DFT results

## Ta<sub>3</sub>WNi<sub>4</sub>B<sub>4</sub> (Pm, no. 6), gap: HSE06, wavelength: 193, period: 100, width: 30, height: 150
r²SCAN, with independent particles results
193 nm refractive index (RI) of the film: 2.11
193 nm k value of the film: 2.17